Simulation summary

a-GeO2, Ge-site Ir (Ir_Ge)
functional: HSE06 hybrid DFT
remark: this method missed its lab check; a learned potential made the glass
1σ site-to-site variation in the vertical trap level above EV, charge state change +1 to 0: 0.40 eV
1σ site-to-site variation in the vertical trap level above EV, charge state change 0 to +1: 0.48 eV
1σ site-to-site variation in the vertical trap level above EV, charge state change 0 to -1: 0.24 eV
1σ site-to-site variation in the vertical trap level above EV, charge state change -1 to 0: 0.73 eV
1σ site-to-site variation in the vertical trap level above EV, charge state change -2 to -1: 0.84 eV

amorphous SrTiO3, Sr vacancy
functional: HSE06 hybrid DFT
remark: this method missed its lab check; a learned potential made the glass
1σ site-to-site variation in the vertical trap level above EV, charge state change -1 to -2: 0.09 eV

amorphous La2O3, interstitial C
functional: HSE06 hybrid DFT
remark: this method missed its lab check; a learned potential made the glass
1σ site-to-site variation in the vertical trap level above EV, charge state change +3 to +4: 0.21 eV
1σ site-to-site variation in the vertical trap level above EV, charge state change +1 to +2: 0.14 eV
1σ site-to-site variation in the vertical trap level above EV, charge state change +1 to 0: 0.07 eV
1σ site-to-site variation in the vertical trap level above EV, charge state change 0 to +1: 0.78 eV
1σ site-to-site variation in the vertical trap level above EV, charge state change 0 to -1: 0.19 eV
1σ site-to-site variation in the vertical trap level above EV, charge state change -1 to 0: 0.19 eV

a-La2Si2O7, La-site Ta (Ta_La)
functional: HSE06 hybrid DFT
remark: this method missed its lab check; a learned potential made the glass
1σ site-to-site variation in the vertical trap level above EV, charge state change +2 to +1: 0.44 eV
1σ site-to-site variation in the vertical trap level above EV, charge state change +1 to +2: 0.48 eV
1σ site-to-site variation in the vertical trap level above EV, charge state change 0 to +1: 1.05 eV
1σ site-to-site variation in the vertical trap level above EV, charge state change -1 to 0: 0.45 eV

a-Al2HfO5, Cl in an interstitial position (Cl_i)
functional: HSE06 hybrid DFT
remark: this method missed its lab check; a learned potential made the glass
1σ site-to-site variation in the vertical trap level above EV, charge state change +1 to 0: 0.41 eV
1σ site-to-site variation in the vertical trap level above EV, charge state change 0 to -1: 0.72 eV

a-ZrO2, Zr-site Re (Re_Zr)
functional: HSE06 hybrid DFT
remark: this method missed its lab check; a learned potential made the glass
1σ site-to-site variation in the vertical trap level above EV, charge state change 0 to -1: 0.07 eV
1σ site-to-site variation in the vertical trap level above EV, charge state change -1 to 0: 0.60 eV

a-La2Hf2O7, Hf-site Ge (Ge_Hf)
functional: HSE06 hybrid DFT
remark: this method missed its lab check; a learned potential made the glass
1σ site-to-site variation in the vertical trap level above EV, charge state change +1 to 0: 0.32 eV
1σ site-to-site variation in the vertical trap level above EV, charge state change -1 to 0: 0.44 eV
1σ site-to-site variation in the vertical trap level above EV, charge state change -1 to -2: 0.35 eV
1σ site-to-site variation in the vertical trap level above EV, charge state change -2 to -1: 0.25 eV

a-Si2N2O, N-site Cl (Cl_N)
functional: HSE06 hybrid DFT
remark: this method missed its lab check in oxides; a learned potential made the glass; only 3 of 6 sites gave a value
1σ site-to-site variation in the vertical trap level above EV, charge state change -1 to 0: 0.57 eV

a-Hf2Si2N2O5, Hf-site Mo (Mo_Hf)
functional: HSE06 hybrid DFT
remark: this method missed its lab check in oxides; a learned potential made the glass; often inside a band
1σ site-to-site variation in the vertical trap level above EV, charge state change +1 to +2: 0.31 eV

amorphous HfSiO4, C on Si's site
functional: HSE06 hybrid DFT
remark: this method missed its lab check; a learned potential made the glass; only 3 of 6 sites gave a value
1σ site-to-site variation in the vertical trap level above EV, charge state change -1 to 0: 1.83 eV

amorphous TiO2, interstitial Fe
functional: HSE06 hybrid DFT
remark: this method missed its lab check; a learned potential made the glass; only 2 of 6 sites gave a value
1σ site-to-site variation in the vertical trap level above EV, charge state change +3 to +4: 0.12 eV

a-InGaZnO4, Ga-site Se (Se_Ga)
functional: HSE06 hybrid DFT
remark: this method missed its lab check; a learned potential made the glass; often inside a band
1σ site-to-site variation in the vertical trap level above EV, charge state change +2 to +3: 0.29 eV
1σ site-to-site variation in the vertical trap level above EV, charge state change +1 to +2: 0.19 eV

amorphous Si4O5N2, B on Si's site
functional: HSE06 hybrid DFT
remark: this method missed its lab check in oxides; a learned potential made the glass; HSE06 spreads holes too much in silica; only 2 of 6 sites gave a value
1σ site-to-site variation in the vertical trap level above EV, charge state change 0 to -1: 0.18 eV

a-Nb2O5, Nb-site Ta (Ta_Nb)
functional: HSE06 hybrid DFT
remark: this method missed its lab check; a learned potential made the glass
1σ site-to-site variation in the vertical trap level above EV, charge state change +1 to 0: 0.32 eV

a-Zr2Al2O7, Al-site Pt (Pt_Al)
functional: HSE06 hybrid DFT
remark: this method missed its lab check; a learned potential made the glass
1σ site-to-site variation in the vertical trap level above EV, charge state change +1 to 0: 0.99 eV
1σ site-to-site variation in the vertical trap level above EV, charge state change 0 to +1: 0.57 eV
1σ site-to-site variation in the vertical trap level above EV, charge state change 0 to -1: 0.61 eV
1σ site-to-site variation in the vertical trap level above EV, charge state change -1 to 0: 0.30 eV
1σ site-to-site variation in the vertical trap level above EV, charge state change -2 to -1: 0.64 eV
1σ site-to-site variation in the vertical trap level above EV, charge state change -2 to -3: 0.59 eV

a-LaAlO3, N in an interstitial position (N_i)
functional: HSE06 hybrid DFT
remark: this method missed its lab check; a learned potential made the glass; only 3 of 6 sites gave a value
1σ site-to-site variation in the vertical trap level above EV, charge state change +1 to 0: 0.91 eV

a-Al2O3, Br in an interstitial position (Br_i)
functional: HSE06 hybrid DFT
remark: this method missed its lab check; a learned potential made the glass
1σ site-to-site variation in the vertical trap level above EV, charge state change +1 to 0: 0.14 eV
1σ site-to-site variation in the vertical trap level above EV, charge state change 0 to -1: 0.29 eV

amorphous Si3N4, holes trapped by the film itself
functional: HSE06 hybrid DFT
remark: this method missed its lab check in oxides; a learned potential made the glass; only 2 of 6 sites gave a value
1σ site-to-site variation in the vertical trap level above EV, charge state change +2 to +1: 0.27 eV

amorphous Ga2O3, Ga vacancy
functional: HSE06 hybrid DFT
remark: this method missed its lab check; a learned potential made the glass; only 3 of 6 sites gave a value
1σ site-to-site variation in the vertical trap level above EV, charge state change -3 to -2: 0.20 eV

a-Al2MgO4, Ag in an interstitial position (Ag_i)
functional: HSE06 hybrid DFT
remark: this method missed its lab check; a learned potential made the glass; only 2 of 6 sites gave a value
1σ site-to-site variation in the vertical trap level above EV, charge state change +2 to +3: 0.12 eV